Simulation summary

Within DFT-PBEsol, molybdenum diphosphide (Fd-3m) is found to have a volume of the unit cell of 1100 Å³ and a number of formula units Z of 8. Ni3Fe2Co (Amm2) was studied in MEAM (force field), where its conventional cell volume equals 136.5 Å³ and its number of formula units Z equals 2. Within PET-OMAD-S (machine-learned potential), W2MoSi6 (C222) is found to have a unit-cell volume (Z = 2) of 239.1 Å³. Within SevenNet-l3i5 (machine-learned potential), Cd2Si2SbAs3 (C2) is found to have a unit-cell volume of 421.2 Å³, a number of atoms in the cell of 16 and a volume per atom of 26.33 Å³. Within SevenNet-0 (machine-learned potential), In2Pb7 (P-31m) is found to have a unit cell volume of 280.1 Å³ and a number of formula units Z of 1. Within DFT-PBE, LiDyS2 (R-3m) is found to have a cell volume (hexagonal axes, Z = 3) of 245.2 Å³ and a volume per atom of 20.43 Å³. Within DFT (LDA), rhombohedral S (R-3) is found to have a cell volume (hexagonal axes, 18 atoms) of 359.7 Å³. MgZnRh4O8 (F-43m) was studied in DFT-PBE, where its unit cell volume equals 640.6 Å³, its number of formula units Z equals 4 and its volume per atom equals 11.44 Å³. BaCaTe2 (R3m) was studied in DFT-PBEsol, where its cell volume (hexagonal axes) equals 434.2 Å³ and its number of formula units Z equals 3. Hf2SeBr5 (Amm2) was studied in r²SCAN+rVV10, where its unit cell volume (16 atoms) equals 485.4 Å³. metacinnabar (mercury(II) sulfide) was studied in DFT-PBE, where its unit cell volume equals 216.6 Å³ and its number of atoms in the cell equals 8. Within EAM (force field), Al2Au (I4/mcm) is found to have a cell volume (Z = 4) of 224.8 Å³. Within DFT (r2SCAN), Y(IO3)3 (P2_1/c) is found to have a volume of the conventional unit cell (Z = 4) of 798.7 Å³. ZrTiSi2 (Pmn2_1) was studied in DFT-PBE, where its volume of the conventional unit cell equals 130.8 Å³ and its number of formula units Z equals 2. Within DFT (r2SCAN), BaSr2Al5 (P6_3/mmc) is found to have a unit cell volume (16 atoms) of 436.0 Å³. Mg4Zn3CdTe8 (C2) was studied in DFT (r2SCAN), where its unit cell volume equals 1021 Å³ and its number of formula units Z equals 2. Cr2NiAu3Pd2 (Fmmm) was studied in SevenNet-0 (machine-learned potential), where its volume of the conventional unit cell (32 atoms) equals 502.6 Å³. In3BSbAs3 (R3m) was studied in hybrid DFT (HSE06), where its unit cell volume (hexagonal axes, 24 atoms) equals 620.2 Å³ and its volume per atom equals 25.84 Å³. Within r²SCAN+U, VSbO5 (Pnma) is found to have a cell volume V of 390.6 Å³, a number of atoms in the cell of 28 and a volume per atom of 13.95 Å³. Within hybrid DFT (HSE06), Cu2GaAlSe3S (P1) is found to have a unit cell volume (8 atoms) of 169.5 Å³. Within DFT (r2SCAN), V3Rh2Pt3 (Pm) is found to have a conventional cell volume (Z = 1) of 111.7 Å³. Within OFR2, Al2B2P3N (P3m1) is found to have a unit cell volume (Z = 1) of 106.5 Å³ and a volume per atom of 13.31 Å³. TaBeB (P-6m2) was studied in DFT (r2SCAN), where its conventional cell volume equals 29.61 Å³ and its number of formula units Z equals 1. L12-ordered Fe3Pt was studied in MEAM (force field), where its volume of the conventional unit cell equals 50.44 Å³, its number of atoms in the cell equals 4 and its volume per atom equals 12.61 Å³. Within vdW-DF-cx, RbInS2 (C2/c) is found to have a volume of the unit cell (64 atoms) of 1890 Å³. PdAl2 (Fm-3m) was studied in DFT (r2SCAN), where its cell volume V equals 205.5 Å³ and its number of atoms in the cell equals 12. Within PET-OMAD-S (machine-learned potential), MoAg (Pmma) is found to have a cell volume V (Z = 2) of 63.09 Å³. Bi8BeIr7O32 (P1) was studied in r²SCANh, where its volume of the unit cell (Z = 1) equals 603.8 Å³ and its volume per atom equals 12.58 Å³. Within r²SCAN+SOC, In2Ga2As3Sb (Amm2) is found to have a unit cell volume (16 atoms) of 433.7 Å³ and a volume per atom of 27.11 Å³. Within vdW-DF3-opt2, DyCuGe (P63mc) is found to have a cell volume V (6 atoms) of 111.0 Å³. Within revPBE, Ga5AlBi6 (Cm) is found to have a unit cell volume of 836.5 Å³, a number of atoms in the cell of 24 and a volume per atom of 34.85 Å³. Within PET-OMat-S (machine-learned potential), Ga2BiSbS4 (P2/m) is found to have a cell volume (8 atoms) of 189.9 Å³.